{"formula": "tetragonal MgAu14Al", "sg": "P4/mmm", "case": "neutral Au monovacancy (VAu) (site 5 of 5), simulation box of 32 atoms", "xc": "r²SCAN+SOC", "DOS within ~0.4 eV of EF [states/eV per atom]": 0.315}
{"formula": "Mo7Co6", "sg": "R-3m", "xc": "r²SCAN+rVV10", "DOS within ~0.4 eV of EF [states/eV per atom]": 0.961}
{"formula": "trigonal Zr3AlCN", "sg": "P-3m1", "case": "neutral Zr monovacancy (VZr) (next to 3 C), simulation box of 36 atoms", "xc": "optB88-vdW", "DOS within ~0.4 eV of EF [states/eV per atom]": 0.449}
{"formula": "triclinic SbS3", "sg": "P-1", "case": "in the VS3 lattice", "xc": "rVV10", "DOS within ~0.4 eV of EF [states/eV per atom]": 0.306}
{"formula": "orthorhombic Zr4Co4NiPd", "sg": "Pmmm", "case": "1/1 superlattice", "xc": "MGGAC", "DOS within ~0.4 eV of EF [states/eV per atom]": 0.943}
{"formula": "orthorhombic Y2PtZn3", "sg": "Pmm2", "case": "neutral Zn monovacancy (VZn) (next to 3 Zn), simulation box of 24 atoms", "xc": "DFT-PBEsol", "DOS within ~0.4 eV of EF [states/eV per atom]": 0.671}
{"formula": "monoclinic Au3GaAl2", "sg": "P21/m", "case": "neutral interstitial Ga (Ga_i), simulation box of 24 atoms", "xc": "SCAN+rVV10", "DOS within ~0.4 eV of EF [states/eV per atom]": 0.214}
{"formula": "tetragonal BaAu2Ga2", "sg": "P4/nmm", "case": "neutral Ba monovacancy (VBa), simulation box of 40 atoms", "xc": "DFT-HSE06", "DOS within ~0.4 eV of EF [states/eV per atom]": 0.454}
{"formula": "tetragonal TaVIr2", "sg": "P4/mmm", "case": "4/4 superlattice", "xc": "SOGGA", "DOS within ~0.4 eV of EF [states/eV per atom]": 0.925}
{"formula": "trigonal Pd2SbTe3", "sg": "P-3", "case": "neutral interstitial Te (Te_i), simulation box of 36 atoms", "xc": "DFT-HSE06", "DOS within ~0.4 eV of EF [states/eV per atom]": 0.445}
{"formula": "tetragonal NbCo3Al2", "sg": "P4/mmm", "case": "Ge replacing Al (GeAl), on 1 of 8 sublattice sites", "xc": "DFT-r2SCAN", "DOS within ~0.4 eV of EF [states/eV per atom]": 0.477}
{"formula": "CsCl-type IrAl", "case": "Pd replacing Ir (PdIr), on 1 of 16 sublattice sites", "xc": "optB88-vdW", "DOS within ~0.4 eV of EF [states/eV per atom]": 0.361}